Calculated properties

- Hf2TaMoC4 in I4/mmm: PET-OMat-S (machine-learned potential) lowest optical phonon at the zone centre (negative if imaginary) 118.0 cm⁻¹
- orthorhombic K₂Nd(NO₃)₅·2H₂O in Fdd2, No. 43: DFT-HSE06 (remark: 4f levels left out) computed band gap 5.60 eV
- Ca2Pt2In3Sn in Cm, Zr substituting for Ca (next to 8 In, 3 Pt and 2 Sn), 1 in 8: r2SCAN+SOC (remark: doubtful: it includes the strain energy of another functional's geometry) substitution energy 1.08 eV
- rhombohedral Ag3 Br8 Sb1 in R3̄m, No. 166: r2SCAN+rVV10 computed layer band gap 0.00 eV, computed layer gap of one spin 3.25 eV
- orthorhombic Ru1 Si2 Zr2 in Immm, No. 71: HISS density of states within about 0.2 eV of the Fermi level 0.435 states/eV per atom
- CaBi2O6 in P-31m: DFT-r2SCAN highest mode slope 6.1 cm-1/GPa, highest mode Gruneisen parameter 0.86, least Gruneisen parameter of modes from 50 cm-1 -1.6, bulk modulus 81 GPa
- orthorhombic Be1 Hg1 Se3 Zn1 in Imm2, No. 44: MS0 hole mass (harmonic mean over directions) 0.251 m_e
- tetragonal Ba1 F1 P1 Zn1 in P4/nmm, No. 129: DFT-r2SCAN static dielectric constant 15.9
- MgCl₂/Bi₂Se₃ van der Waals heterostructure: r2SCAN+rVV10 binding energy 10.1 meV/Å², spacing 3.42 Å, interface dipole -0.0975 eV
- C12H8CoN2O6 in C2/c: r2SCAN+rVV10 shifted to the HSE06 gap computed onset above band gap 0.02 eV, onset of direct absorption at 10 per μm 2.65 eV, direct absorption at 589 nm 0.00 per μm, efficiency of an ideal solar cell 0.5 μm thick by direct absorption 10.7 %
- orthorhombic Cs1 F6 Ti1 V1 in Imma, No. 74: r2SCAN+U mean spins with what they induce (Ti) 1 μB, mean spins with what they induce (V) 3 μB
- K(110) on La-ended La2SiO5(010) (X1 oxyorthosilicate structure): r2SCAN+rVV10 with HSE06 band edges electron barrier 1.34 eV
- monoclinic Bi1 La1 O2 Se1 in P2₁/m, No. 11: DFT-r2SCAN highest polar longitudinal frequency 512 cm-1
- tetragonal Cu3 In2 Pd1 Zr2 in P4̄m2, No. 115: DFT-r2SCAN states at the Fermi level per eV per atom of its element (Zr 4d) 0.50, states at the Fermi level per eV per atom of its element (Pd 4d) 0.12, states at the Fermi level per eV per atom of its element (Cu 3d) 0.055, states at the Fermi level per eV per atom of its element (In 5s) 0.013, states at the Fermi level per eV per atom of its element (In 5p) 0.18
- C7H12AlBCl6N2 in P21: r2SCAN+rVV10 energy above hull 128 meV/atom, cohesive energy 4.32 eV/atom, density 1.64 g/cm³
- rhombohedral Au2 Co3 Ta2(0001) surface in R3̄m, No. 166, t_film = 19.9 Å: DFT-HSE06 computed band gap 0.00 eV
- orthorhombic Fe1 P1 S1 in Pmn2₁, No. 31: DFT-r2SCAN quadrupole coupling size (S) 13.2 MHz, highest NQR line (S) 6.60 MHz
- HfNb2Ga2 in P4/mbm: DFT-r2SCAN electrons per atom (filled shells, Hf 5d) 2.9, band centre from the Fermi level (filled shells, Hf 5d) -1.55 eV, electrons per atom (filled shells, Nb 4d) 4.3, band centre from the Fermi level (filled shells, Nb 4d) -1.68 eV, electrons per atom (filled shells, Ga 4s) 1.0, band centre from the Fermi level (filled shells, Ga 4s) -6.93 eV
- hexagonal Ba1 Ga1 Si1 in P6̄m2, No. 187: DFT-r2SCAN resistivity times mean free path along worst axis 51.9 ×10⁻¹⁶ Ω m²
- Au8Zn2Al3 in Cmmm: DFT-r2SCAN interband ε2 (3 eV) 5.6, interband ε2 (5 eV) 3.9
- Sm2(CN2)3 in C2/m: DFT-HSE06 lattice thermal conductivity in its best direction at 300 K by the Boltzmann equation in HSE06 10.80 W/(m K)
- monoclinic Ni1 O3 Si1 in C2/c, No. 15: r2SCAN+U Neel temperature 16 K, mean field temperature 38 K, Curie Weiss temperature 28 K
- orthorhombic Mo1 Te2 in Pnnm, No. 58: optPBE-vdW density of states within about 0.2 eV of the Fermi level 0.424 states/eV per atom
- tetragonal Cu3 La2 Ni1 Sn4 in P4̄m2, No. 115: DFT-r2SCAN reflectance (450 nm) 46 %, reflectance (550 nm) 53 %, reflectance (633 nm) 53 %, reflectance (650 nm) 53 %
- cubic Pd1 Zn1 Zr6 in Pm3̄, No. 200: DFT-r2SCAN volume 20.6 Å³ per atom
- orthorhombic S1 Se1 Te4 Zn6 in I222, No. 23, (010) in-plane biaxial strain of -2.4%: PET-OMat-S+D3(BJ) (machine-learned potential) lowest optical phonon at the zone centre (negative if imaginary) 49.73 cm⁻¹
- tetragonal Au1 Ba1 Ga2 Pd1 in P4/nmm, No. 129: DFT-r2SCAN formation energy -0.68 eV per atom
- monoclinic Cl8 Hf1 Zn2 in C2/m, No. 12: r2SCAN+rVV10 electron density of states mass 11 m_e, effective density of conduction states at 300 K 9.8e+20 per cm³, distance to the next conduction band 0.56 eV, hole mass 2.1 m_e, hole density of states mass 4.9 m_e, effective density of valence states at 300 K 2.7e+20 per cm³
- trigonal O2 S1 Sc2 in P3̄m1, No. 164, for T = 600 K: DFT-r2SCAN frequency below which heat is carried in 100 nm grains (50%) 150 cm-1, frequency below which heat is carried in 100 nm grains (90%) 310 cm-1
- La4N2S3 in C2/c: r2SCAN shifted to the HSE06 gap computed onset above band gap 0.12 eV, onset of direct absorption at 10 per μm 3.51 eV, direct absorption at 589 nm 0.00 per μm, efficiency of an ideal solar cell 0.5 μm thick by direct absorption 8.1 %
- tetragonal ordered Hf₀.₂Ti₀.₈Zn in P4/mmm, No. 123: DFT-r2SCAN field gradient Vzz (Hf) 0.64 ×10²¹ V/m², field gradient's asymmetry (Hf) 0.06, quadrupole coupling size (Hf) 52.2 MHz, highest NQR line (Hf) 11.2 MHz
- triclinic Bi1 I4 Te2 in P1̄, No. 2: PBEsol+D3(BJ) (remark: doubtful: it includes the strain energy of another functional's geometry) formation energy -0.51 eV per atom